La2AuAlTe5 in Cmc21; r2SCAN+rVV10 shifted to the HSE06 gap; calculated energy difference ΔE (absorption onset minus band gap) 0.34 eV; energy at which direct absorption first reaches 10 per micrometre 1.94 eV; 589 nm absorption coefficient due to k-conserving transitions 15 per μm; η_max of an ideal 0.5 μm thick solar cell (direct transitions only) 23.3 %
Rb2BiUTe4 in P2/m; r2SCAN+rVV10 shifted to the HSE06 gap; calculated energy difference ΔE (absorption onset minus band gap) 0.29 eV; energy at which direct absorption first reaches 10 per micrometre 1.99 eV; 589 nm absorption coefficient due to k-conserving transitions 11 per μm; η_max of an ideal 0.5 μm thick solar cell (direct transitions only) 25.6 %
Rb4ZnSb2 in R-3m; r2SCAN+rVV10 shifted to the HSE06 gap; calculated energy difference ΔE (absorption onset minus band gap) 0.68 eV; energy at which direct absorption first reaches 10 per micrometre 2.48 eV; 589 nm absorption coefficient due to k-conserving transitions 0.84 per μm; η_max of an ideal 0.5 μm thick solar cell (direct transitions only) 14.8 %
triclinic CsNiCr2O8 in P-1; r2SCAN+U shifted to the HSE06 gap; calculated energy difference ΔE (absorption onset minus band gap) 0.08 eV; energy at which direct absorption first reaches 10 per micrometre 2.39 eV; 589 nm absorption coefficient due to k-conserving transitions 2.0 per μm; η_max of an ideal 0.5 μm thick solar cell (direct transitions only) 19.6 %
monoclinic SrGeVO5 in C2/c; r2SCAN+U shifted to the HSE06 gap; calculated energy difference ΔE (absorption onset minus band gap) 0.31 eV; energy at which direct absorption first reaches 10 per micrometre 4.03 eV; 589 nm absorption coefficient due to k-conserving transitions 0.00 per μm; η_max of an ideal 0.5 μm thick solar cell (direct transitions only) 8.0 %
SrNpVO6 in P312; r2SCAN shifted to the HSE06 gap; calculated energy difference ΔE (absorption onset minus band gap) 0.11 eV; energy at which direct absorption first reaches 10 per micrometre 2.64 eV; 589 nm absorption coefficient due to k-conserving transitions 0.00 per μm; η_max of an ideal 0.5 μm thick solar cell (direct transitions only) 11.9 %
PdNpI6 in C2/m; r2SCAN+rVV10 shifted to the HSE06 gap; calculated energy difference ΔE (absorption onset minus band gap) 0.16 eV; energy at which direct absorption first reaches 10 per micrometre 1.90 eV; 589 nm absorption coefficient due to k-conserving transitions 18 per μm; η_max of an ideal 0.5 μm thick solar cell (direct transitions only) 25.4 %
rhombohedral K3La3HfSe8 in R-3m; r2SCAN+rVV10 shifted to the HSE06 gap; calculated energy difference ΔE (absorption onset minus band gap) 0.40 eV; energy at which direct absorption first reaches 10 per micrometre 3.21 eV; 589 nm absorption coefficient due to k-conserving transitions 0.00 per μm; η_max of an ideal 0.5 μm thick solar cell (direct transitions only) 7.6 %